Calculated properties

HSE06 with spin–orbit coupling gives Cu3SbS4 (Pmn21) a largest principal hole effective mass of 1.3 mₑ, a hole density-of-states effective mass of 1.2 mₑ and a hole effective density of states (Nv) at 300 K of 3.4e+19 cm^-3.